r2SCAN+rVV10 predicts that hexagonal actinium iodide (space group P6₃/m) has a unit cell volume (Z = 2) of 334.5 Å³.
DFT-PBEsol predicts that cubic TiNiSb (space group F4̄3m) has a unit-cell volume of 202.4 Å³ and a number of atoms in the cell of 12.
DFT-r2SCAN predicts that orthorhombic osmium ditelluride (space group Pnnm) has a volume of the conventional unit cell of 139.4 Å³ and a number of atoms in the cell of 6.
AM05 gives NbCuCo (space group P63/mmc) a volume of the unit cell of 78.36 Å³ and a number of formula units Z of 2.
DFT-PBE gives hexagonal HfNbSnB (space group P6₃mc) a unit-cell volume (8 atoms) of 140.4 Å³.
r2SCAN+U gives monoclinic NaMnGeF₅ (space group C2/c) a conventional cell volume (32 atoms) of 488.6 Å³.
DFT (LDA) predicts that tetragonal YCd₄SbO₄ (space group P4/mmm) has a cell volume V (10 atoms) of 171.9 Å³.
PET-OMat-S (machine-learned potential) predicts that rhombohedral TlGeI₃ (space group R3m) has a conventional cell volume (hexagonal axes) of 696.0 Å³, a number of atoms in the cell of 15 and a volume per atom of 46.40 Å³.
DFT-HSE06 predicts that trigonal ordered Mg₀.₅Hg₀.₂₅Cd₀.₂₅Se (space group P3) has a unit cell volume (24 atoms) of 666.7 Å³ and a volume per atom of 27.78 Å³.
r2SCAN+D3(BJ) gives hexagonal Zr₃RhAl₃Sn₂ (space group P6̄2m) a cell volume V (Z = 1) of 171.5 Å³.
B3LYP gives monoclinic Sc₈Si₃C₃ (space group C2) a unit-cell volume (Z = 2) of 499.7 Å³.
MACE-MPA-0 (machine-learned potential) predicts that tetragonal NiCuAl (space group I4mm) has a volume of the conventional unit cell of 72.41 Å³, a number of atoms in the cell of 6 and a volume per atom of 12.07 Å³.
DFT (LDA) gives hexagonal yttrium disilicide (space group P6/mmm) a conventional cell volume of 54.45 Å³ and a number of formula units Z of 1.
r2SCAN+D3(BJ) predicts that γ′-gallium selenide has a volume of the unit cell (hexagonal axes) of 295.3 Å³ and a number of formula units Z of 6.
SevenNet-l3i5 (machine-learned potential) predicts that Co2SiO4 (space group Fd-3m) has a unit cell volume (56 atoms) of 554.3 Å³.
DFT-r2SCAN gives orthorhombic TaNiPt₄ (space group Cmmm) a unit cell volume (12 atoms) of 177.8 Å³.
PBE+D3(BJ) predicts that tetragonal ordered CdTe₀.₅S₀.₅ (space group P4̄m2) has a unit cell volume of 117.3 Å³ and a number of atoms in the cell of 4.
r2SCAN+rVV10 gives orthorhombic GeI₃Cl (space group Pmn2₁) a volume of the unit cell (10 atoms) of 423.1 Å³ and a volume per atom of 42.31 Å³.
GFN1-xTB (tight binding) predicts that ZrTi5S8 (space group Cmmm) has a unit-cell volume of 485.2 Å³ and a number of atoms in the cell of 28.
WC gives Ba3SnO (space group Imma) a unit cell volume of 630.1 Å³ and a number of atoms in the cell of 20.
OFR2 gives Ca2AuIn (space group P4/mmm) a volume of the conventional unit cell of 100.7 Å³ and a number of formula units Z of 1.
DFT (LDA) predicts that monoclinic ScRhAu₄ (space group C2/m) has a conventional cell volume of 194.5 Å³ and a number of atoms in the cell of 12.
PET-OMAD-S (machine-learned potential) predicts that trigonal SrGaSiH (space group P3m1) has a volume of the unit cell of 72.16 Å³ and a number of atoms in the cell of 4.
r2SCAN+rVV10 gives monoclinic C₆H₉Cl₃O₃ (space group P2₁) a unit cell volume (42 atoms) of 480.1 Å³.